Calculated properties

formula & symmetry & expt. & theory & result \\
\hline
niobium trihydride (NbH3) & Fm-3m & - & r²SCAN & density 6.49 g/cm³; energy above competing phases 293 meV/atom; cohesive energy 3.26 eV/atom; states at Fermi level 0.26 per eV per atom \\
LaAu2 intermetallic & P6/mmm & - & r²SCAN & density 12.13 g/cm³; energy above competing phases -49 meV/atom; cohesive energy 4.48 eV/atom; states at Fermi level 0.72 per eV per atom \\
Zn7O6Cl2 & P-4m2 & - & r2SCAN+rVV10 & density 5.04 g/cm³; energy above competing phases 33 meV/atom; cohesive energy 3.68 eV/atom \\
calcium copper hydride (CaCu2H5) & Cmmm & - & r²SCAN & density 4.24 g/cm³; cohesive energy 2.87 eV/atom; states at Fermi level 0.12 per eV per atom \\
GaF3·2H2O & C2/m & - & r2SCAN+rVV10 & density 3.05 g/cm³; cohesive energy 3.90 eV/atom \\
lutetium indium gallium oxide (LuInGa2O6) & Cm & - & r²SCAN & density 6.90 g/cm³; energy above competing phases 39 meV/atom; cohesive energy 5.40 eV/atom \\
Y2Ir3Si5 & Ibam & - & r²SCAN & density 9.01 g/cm³; energy above competing phases -42 meV/atom; cohesive energy 6.34 eV/atom; states at Fermi level 0.33 per eV per atom \\
strontium cadmium phosphide (SrCd7P) & I4mm & - & r²SCAN & density 7.26 g/cm³; energy above competing phases 99 meV/atom; cohesive energy 1.63 eV/atom; states at Fermi level 0.25 per eV per atom \\
silver cobalt bromide (Ag2CoBr4) & I-42m & - & r2SCAN+U+rVV10 & density 4.84 g/cm³; energy above competing phases 62 meV/atom \\
LiBr3·2H2O & P2/m & - & r2SCAN+rVV10 & density 2.76 g/cm³; cohesive energy 3.09 eV/atom \\
magnesium nickel hydride (Mg2NiH4) & C2/m & Mg2NiH4 (C2/c): density 2.685 g/cm³ & r²SCAN & density 2.87 g/cm³; energy above competing phases 21 meV/atom; cohesive energy 2.76 eV/atom \\
silver titanium sulfide (AgTi2S4) & Fd-3m & - & r²SCAN & density 4.02 g/cm³; energy above competing phases 23 meV/atom; cohesive energy 4.70 eV/atom; states at Fermi level 0.38 per eV per atom \\
Y2Co7 intermetallic & R-3m & - & r²SCAN & density 7.57 g/cm³; energy above competing phases 35 meV/atom; cohesive energy 4.68 eV/atom \\
LiSrMgN2 & P3m1 & - & r2SCAN+rVV10 & density 3.57 g/cm³; energy above competing phases 210 meV/atom; cohesive energy 3.57 eV/atom; states at Fermi level 0.47 per eV per atom \\
CrO(SeO3) & P2_1/m & - & r²SCAN & density 4.09 g/cm³; energy above competing phases 83 meV/atom; cohesive energy 4.27 eV/atom \\
AuCu3-type ThSn3 & Pm-3m & density 9.3 g/cm³ (L12, 298 K, X-ray powder diffraction) & r²SCAN & density 9.13 g/cm³; energy above competing phases 18 meV/atom; cohesive energy 4.31 eV/atom; states at Fermi level 0.67 per eV per atom \\
lithium strontium oxide (Li2SrO2) & P-3m1 & - & r²SCAN & density 3.71 g/cm³; energy above competing phases 71 meV/atom; cohesive energy 4.43 eV/atom \\
aluminum ruthenium oxide (AlRuO4) & P-42_1m & - & r²SCAN & density 5.44 g/cm³; energy above competing phases -9 meV/atom; cohesive energy 5.53 eV/atom \\
ZrBrCl & Pnma & - & r2SCAN+rVV10 & density 4.75 g/cm³; energy above competing phases 17 meV/atom; cohesive energy 4.68 eV/atom \\
Ni2ZnSi & P21 & - & r²SCAN & density 7.66 g/cm³; energy above competing phases 34 meV/atom; cohesive energy 4.26 eV/atom; states at Fermi level 0.30 per eV per atom \\
trirutile Cr2TeO6 & - & - & r2SCAN+U & density 5.79 g/cm³; energy above competing phases -124 meV/atom \\
indium aluminum selenide (InAlSe3) & Cmc2_1 & - & r2SCAN+rVV10 & density 4.90 g/cm³; energy above competing phases 9 meV/atom; cohesive energy 3.74 eV/atom \\
potassium barium tin telluride (K2BaSnTe4) & I-42m & K2BaSnTe4 (cubic): density 4.745 g/cm³ (single crystal, calculated from X-ray cell) & r²SCAN & density 4.59 g/cm³; energy above competing phases 5 meV/atom; cohesive energy 3.17 eV/atom \\
HfZr2GeSi2N8 & Pm & - & GGA-PBE & density 5.049 g/cm³; mean distance to the nearest neighbour 1.861 Å; lattice constant a 8.284 Å; lattice constant b 3.212 Å; lattice constant c 8.286 Å; β of the conventional cell 116.2 ° \\